{"compound": "KS₄SiY", "space_group": "P2₁, #4", "method": "r2SCAN", "constant-volume heat capacity at 50 K [J/(mol K)]": 44.8, "constant-volume heat capacity at 100 K [J/(mol K)]": 93.1, "constant-volume heat capacity at 200 K [J/(mol K)]": 136.5, "constant-volume heat capacity at 298 K [J/(mol K)]": 154.0, "constant-volume heat capacity at 600 K [J/(mol K)]": 168.7, "constant-volume heat capacity at 1000 K [J/(mol K)]": 172.2}
{"compound": "AsLaNNi₂", "space_group": "Cmcm, #63", "method": "PBEsol+DMFT", "electronic heat capacity coefficient [mJ/(mol K²)]": 10.980}
{"compound": "Co₂CsP₂", "space_group": "I4/mmm, #139", "system": "under uniaxial strain of +0.8% in the [001] direction", "method": "PBEsol+DMFT", "electronic heat capacity coefficient [mJ/(mol K²)]": 6.695}
{"compound": "F₅HgTc", "space_group": "C2/c, #15", "method": "r2SCAN", "E_hull [meV per atom]": 98, "cohesion energy [eV/atom]": 3.57, "density of states at the Fermi level [per eV per atom]": 0.14, "band value of the electronic specific heat coefficient [mJ/(mol K²)]": 2.31, "ρ [g/cm³]": 6.09, "formation energy E_f calculated with spin–orbit coupling (SOC) [eV/atom]": -1.974}